Formula  Space group  Functional  Unit cell volume [Å³]  Number of atoms in the cell
orthorhombic bismuth tantalum selenide (BiTaSe4)  Pnna  PBEsol  617.3  24